r2SCAN+rVV10 run on BiSeI [P2/m] finished: magnetic moment per formula unit = 0.00 μB
PBEsol run on MnFeCo2 [Immm, #71] (remark: another spin order may be lower) finished: total spin moment per formula unit = 8.57 μB
r2SCAN run on Rb2LiNiF6 [Fm-3m, #225] (remark: another spin order may be lower) finished: magnetic moment per formula unit = 1.0 μB
r2SCAN+U+rVV10 run on CuFeSc2O5 [P-6m2] finished: magnetic moment = 0.00 μB per formula unit